With r2SCAN+rVV10, we obtain for CrHfNSe2 (space group P2_1/m, #11) a maximum local magnetic moment of 2.84 μB, a saturation magnetic polarisation J_s of 0.00 T and an energy advantage of parallel spin alignment over the best alternative arrangement of -2 meV per magnetic atom.
With r2SCAN+rVV10, we obtain for Ag5TiS4 (space group P-1, #2) (remark: the magnetic order is undecided) a maximum local magnetic moment of 0.40 μB, a saturation magnetic polarisation J_s of 0.00 T, a magnitude of the spin polarization at the Fermi level of 0.00 % and an energy advantage of parallel spin alignment over the best alternative arrangement of -2 meV per magnetic atom.